Calculated properties

Q: What does r²SCAN+SOC give for trigonal InGa2Al3Sb6 (P3m1) (ε_biax = +2% in the (11-20) plane)?
A: The ΔE vs. the undeformed cell is 8.184 meV atom⁻¹ and the mean biaxial stress (tension positive) is 2.111 GPa.

Q: What does PBEsol give for orthorhombic In4AlP4Sb (Imm2) (uniaxial strain ε = +0.75% along [010])?
A: The ΔE vs. the undeformed cell is 0.380 meV atom⁻¹ and the uniaxial normal stress (compression negative) is 0.626 GPa.

Task: estimate the SevenNet-0 (machine-learned potential) result for alpha-PbO2-type GeO2 (Pbcn) (-1% biaxial strain in the (010) plane).
Answer: ΔE vs. the undeformed cell 2.377 meV atom⁻¹ and mean biaxial stress (tension positive) -4.052 GPa

Task: estimate the PET-OMat-S (machine-learned potential) result for Ir2PtNi (I-4m2) (+1.5% biaxial strain in the (001) plane, other dimensions held).
Answer: ΔE vs. the undeformed cell 11.07 meV atom⁻¹ and mean biaxial stress (tension positive) 8.376 GPa